r2SCAN meta-GGA run on ordered Sc0.5Ga0.5N (P3m1, no. 156) finished: volume of the conventional unit cell (4 atoms) = 51.88 Å³, volume per atom = 12.97 Å³
GGA-PBEsol run on CdNaKS2 (I-4m2, no. 119) finished: conventional cell volume (Z = 2) = 248.9 Å³
r2SCAN meta-GGA run on Ca4FeNi2C5 (C2/m) finished: unit cell volume (Z = 2) = 381.1 Å³
r2SCAN meta-GGA run on In5As3S2O (Pmm2, no. 25) finished: cell volume V = 308.6 Å³, number of formula units Z = 1
HSE06 hybrid DFT run on ZnPb3S4 (R-3m, no. 166) finished: cell volume (hexagonal axes) = 570.3 Å³, number of atoms in the cell = 24
HSE06 hybrid DFT run on Hf2CoZnGe2 (P3m1) finished: conventional cell volume (Z = 1) = 95.96 Å³
PET-OMat-S+D3(BJ) (machine-learned potential) run on MoSSe (P-6m2, no. 187) finished: volume of the conventional unit cell = 111.3 Å³, number of atoms in the cell = 6
MACE-MPA-0 (machine-learned potential) run on Al2In2SbAs3 (P-4m2, no. 115) finished: cell volume V (8 atoms) = 220.9 Å³
r2SCAN meta-GGA run on LuFrTe2 (P63/mmc, no. 194) finished: unit cell volume (8 atoms) = 313.5 Å³
HSE06 hybrid DFT run on In4CuAg (P4/mmm, no. 123) finished: conventional cell volume = 137.0 Å³, number of formula units Z = 1
GFN1-xTB (tight binding) run on CuPt-ordered Ga2PAs (R3m) finished: conventional cell volume (hexagonal axes) = 277.9 Å³, number of formula units Z = 3
vdW-DF run on Bi2LiKO6 (R32, no. 155) finished: unit-cell volume (hexagonal axes, 30 atoms) = 451.2 Å³
r2SCAN meta-GGA run on MgLa2HfO6 (R-3) finished: cell volume (hexagonal axes, 30 atoms) = 392.1 Å³
r2SCAN meta-GGA run on Al2PtIrMg4 (P-6m2, no. 187) finished: cell volume (8 atoms) = 140.2 Å³
MS1 run on NaCsTeSe (P3m1, no. 156) finished: unit cell volume (4 atoms) = 167.0 Å³
MACE-MPA-0 (machine-learned potential) run on Mn2LaSi2N (Cmmm, no. 65) finished: unit-cell volume (12 atoms) = 171.8 Å³
r2SCAN meta-GGA run on AlRbSi (P-6m2, no. 187) finished: conventional cell volume = 91.12 Å³, number of formula units Z = 1
r²SCAN+U run on MgMn2P2O8 (C2/c, no. 15) finished: unit cell volume = 1210 Å³, number of formula units Z = 8, volume per atom = 11.63 Å³
r²SCAN+rVV10 run on InTlCl4 (I-42m, no. 121) finished: cell volume = 385.6 Å³, number of atoms in the cell = 12
GGA-PBE run on Pt2B (P-3m1) finished: cell volume V = 40.20 Å³, number of atoms in the cell = 3
GFN1-xTB (tight binding) run on AlGa6N2As5 (Cm, no. 8) finished: unit-cell volume = 559.8 Å³, number of formula units Z = 2
r2SCAN meta-GGA run on Hf2VRu (P4/mmm) (remark: not the ground state) finished: unit cell volume (4 atoms) = 70.43 Å³, volume per atom = 17.61 Å³
HSE06 hybrid DFT run on OsNaSiO5 (C2/c, no. 15) finished: unit cell volume = 370.2 Å³, number of atoms in the cell = 32
r2SCAN meta-GGA run on Al9Zn2Y3 (Immm, no. 71) finished: volume of the unit cell = 528.4 Å³, number of formula units Z = 2